Calculations on Sc6Bi3Te2S (C2/m) with r2SCAN yield a unit cell volume (24 atoms) of 597.0 Å³ and a volume per atom of 24.87 Å³.
Calculations on Sn3SiAs4S4 (P1) with vdW-DF2 (remark: doubtful: it relaxed to a cell whose proportions differ from the given one's by over 8%) yield a unit cell volume of 360.8 Å³ and a number of formula units Z of 1.
With r2SCAN, we obtain for NiRbGeO4 (P2_1/m) a unit cell volume (14 atoms) of 190.8 Å³.
With r2SCAN, we obtain for scandium hafnium nitride (ScHf3N4) (Pm-3m) a unit cell volume (8 atoms) of 91.92 Å³.
With HSE06, we obtain for ScSbO4 (C2/m) a unit cell volume (Z = 4) of 327.1 Å³.
Calculations on MnBrCl (Pmn2_1) with r²SCAN+U yield a unit cell volume of 149.1 Å³ and a number of atoms in the cell of 6.
Calculations on strontium lead sulfide (SrPb3S4) (Cmmm) with PBEsol yield a unit cell volume of 416.3 Å³ and a number of atoms in the cell of 16.
With PET-OMAD-S (machine-learned potential), we obtain for tungsten phosphide (WP2) (P6_3/mmc) a unit cell volume of 97.15 Å³ and a number of formula units Z of 2.
With PBEsol, we obtain for potassium sodium arsenide (KNa2As) (Fm-3m) a unit cell volume (16 atoms) of 393.6 Å³.
Calculations on intermetallic HgZr2Mo (P4/mmm) with PBEsol yield a unit cell volume of 77.95 Å³, a number of atoms in the cell of 4 and a volume per atom of 19.49 Å³.
Calculations on Zr2I5Br (Amm2) with LDA yield a unit cell volume of 545.5 Å³, a number of formula units Z of 2 and a volume per atom of 34.09 Å³.
With r²SCAN+rVV10, we obtain for KSbS3 (P2_1) a unit cell volume (10 atoms) of 280.7 Å³.